MgTi2W (space group P4/mmm)
functional: r2SCAN
size of the Ti NMR quadrupolar coupling CQ: 14.5 MHz
highest Ti NQR frequency: 3.10 MHz
EFG Vzz (W): 19.1 ×10²¹ V/m²
EFG asymmetry (W): 0.00

Cu2CrO5 (space group I41/a)
functional: r2SCAN
maximum on-site magnetic moment: 0.57 μ_B
μ_0M_s: 0.00 T
FM stabilisation energy against the most favourable competing order: -19 meV per magnetic atom